Simulation summary

When trigonal ordered Zr0.5Hf0.5Se2 (No. 164) is calculated with PBE+D3(BJ), the unit cell volume (12 atoms) is 291.1 Å³ and the volume per atom is 24.26 Å³. We ran DFT-r2SCAN on cubic SrZrO3 (Pm-3m) and found that its unit-cell volume (Z = 1) is 71.50 Å³.